Calculated properties

HSEsol predicts that LaZrAs [P4/nmm] has a volume of the conventional unit cell of 144.3 Å³ and a number of atoms in the cell of 6.
r²SCAN+rVV10 predicts that Hg₃VO₂F₆ [R3̄m] has a cell volume V (hexagonal axes, Z = 3) of 505.4 Å³ and a volume per atom of 14.04 Å³.
SevenNet-l3i5 (machine-learned potential) gives beta-W-type Nb₃In a unit cell volume (Z = 2) of 152.3 Å³.
GGA-PBEsol gives CoCrO₄ (cobaltous chromate) [Cmcm] (remark: doubtful) a cell volume of 250.3 Å³ and a number of atoms in the cell of 24.
GGA-PBEsol predicts that Sr2BaPBi [P4/mmm] has a volume of the unit cell (5 atoms) of 196.1 Å³ and a volume per atom of 39.22 Å³.
r²SCAN gives Zr3PdC [Cmcm] a conventional cell volume (Z = 4) of 354.4 Å³.
r²SCAN predicts that Y2CoGe2 [C2/m] has a conventional cell volume (Z = 4) of 396.4 Å³.
r²SCAN+D3(BJ)-ATM gives TiSe₂O₆ [P2₁/c] a cell volume of 249.6 Å³ and a number of formula units Z of 2.
GGA-PBEsol gives ZrP₂O₇ (zirconium(IV) pyrophosphate) [Pnnm] a cell volume of 314.3 Å³ and a number of formula units Z of 2.
r²SCAN predicts that YPt₂Al₂ [I4/mmm] has a unit cell volume (10 atoms) of 184.5 Å³.
r²SCAN gives YFe₂Co₂B [Cmmm] a volume of the unit cell of 309.8 Å³, a number of atoms in the cell of 24 and a volume per atom of 12.91 Å³.
HSE06+D3 predicts that S (elemental sulfur) [R3̄] has a volume of the unit cell (hexagonal axes, 18 atoms) of 402.8 Å³.
HSE predicts that Ag₄Cd₄Bi [I4/mmm] has a cell volume (18 atoms) of 372.8 Å³.
SevenNet-l3i5 (machine-learned potential) gives MnCoPd₃Pt₃ [Pmm2] a cell volume V (8 atoms) of 119.8 Å³.
BEEF-vdW gives Hf4PtS6Se4 [P3m1] a cell volume of 375.0 Å³ and a number of formula units Z of 1.
r²SCAN+rVV10 predicts that C₃₆H₃₀N₄ [P1̄] has a unit cell volume of 663.6 Å³ and a number of formula units Z of 1.
PBE+D3(BJ) predicts that AuAlOSe [R3m] has a unit cell volume (hexagonal axes, Z = 3) of 199.7 Å³.
GGA-PBEsol predicts that Ti3NbSi8 [C222] has a cell volume (Z = 2) of 335.5 Å³ and a volume per atom of 13.98 Å³.
r²SCAN gives AgAlTe₂ (silver aluminum ditelluride) [Pmn2₁] a unit-cell volume of 248.0 Å³ and a number of atoms in the cell of 8.
r²SCAN predicts that HfZr₃C₂Te₂ [P3m1] has a unit-cell volume of 144.5 Å³ and a number of formula units Z of 1.
r²SCAN+rVV10 gives CuGa₂RhS₅ [Cmcm] a volume of the unit cell of 700.6 Å³, a number of atoms in the cell of 36 and a volume per atom of 19.46 Å³.
MACE-MPA-0 (machine-learned potential) predicts that V₂TaMoP₄ [P6̄m2] has a unit cell volume (16 atoms) of 226.5 Å³.
GGA-PBEsol predicts that Co₃NiIn₁₂ [Amm2] has a conventional cell volume (32 atoms) of 645.3 Å³ and a volume per atom of 20.17 Å³.
r²SCAN gives TaCu2 [Immm] a volume of the unit cell (6 atoms) of 82.49 Å³.